Within HSE06 + SOC, SrMgGe [Pnma, no. 62] is found to have an undoped electrical conductivity over relaxation time along the a axis at 300 K of 0.0011 ×10¹⁸ per Ω m s, an undoped electrical conductivity over relaxation time along the a axis at 600 K of 0.097 ×10¹⁸ per Ω m s, an undoped electrical conductivity over relaxation time along the a axis at 900 K of 0.64 ×10¹⁸ per Ω m s, an intrinsic electrical conductivity in the b direction divided by the relaxation time at 300 K of 0.0032 ×10¹⁸ per Ω m s, an intrinsic electrical conductivity in the b direction divided by the relaxation time at 600 K of 0.26 ×10¹⁸ per Ω m s and an intrinsic electrical conductivity in the b direction divided by the relaxation time at 900 K of 1.5 ×10¹⁸ per Ω m s. FeCoAs4 [P2/m, no. 10] was studied in r2SCAN+DMFT at 600 K with a fixed double counting, paramagnetic, where its Eg (DMFT, paramagnetic) equals 0.0 eV, its largest single-axis instantaneous local moment from dynamical mean-field theory equals 1.63 μ_B and its largest long-lived local moment along one axis in paramagnetic DMFT equals 0.40 μ_B. Cu2CdSnS2Te2 [Fmm2, no. 42] (at 0.5 GPa) was studied in r²SCAN, where its average volume per atom equals 25.2 A^3/atom. amorphous Ge32Te40Se28 was studied in r2SCAN+rVV10 (remark: a learned potential made the glass), where its dens. equals 4.93 g/cm^3. C28H24Cu2N6O12 [P-1, no. 2] was studied in r2SCAN+rVV10, where its magnetization M equals 0.00 μB per atom. Ba2IrPt3Sn4 [P-4m2, no. 115] was studied in r²SCAN, where its interband contribution to ε2 at 0.5 eV equals 49, its interband contribution to ε2 at 0.75 eV equals 44, its interband contribution to ε2 at 1 eV equals 40, its interband contribution to ε2 at 1.25 eV equals 24, its interband contribution to ε2 at 1.5 eV equals 22 and its interband contribution to ε2 at 2 eV equals 12. Conduction electrons in Si3C [P-4m2, no. 115] was studied in r2SCAN + SOC (remark: The undoped crystal's own electrons and holes change the coefficient by 10 μV/K or more up to 10²⁰ per cm³ at 300 K, up to 10²⁰ at 600 K and up to 10²¹ at 900 K, and the second set's often at heavier doping and lower temperature too. Those values, of which some even have their sign reversed, hang on the overlap, and on giving electrons and holes the same relaxation time. r2SCAN can close a real gap. HSE06 gives these bands no gap), where its S at carrier concentration 1e+18 cm⁻³ and T = 300 K equals 12 uV/K, its S at carrier concentration 1e+19 cm⁻³ and T = 300 K equals 11 uV/K, its S at carrier concentration 1e+20 cm⁻³ and T = 300 K equals 2 uV/K and its S at carrier concentration 1e+21 cm⁻³ and T = 300 K equals -21 uV/K. Within r2SCAN+rVV10, C22H16F6N4O8S2U [P-1, no. 2] is found to have a mean atoms-in-molecules (AIM) charge on N of -1.33 e, a mean atoms-in-molecules (AIM) charge on H of 0.10 e, a mean atoms-in-molecules (AIM) charge on U of 3.03 e, a mean atoms-in-molecules (AIM) charge on C of 0.35 e, a mean atoms-in-molecules (AIM) charge on O of -1.26 e and a mean atoms-in-molecules (AIM) charge on S of 3.49 e.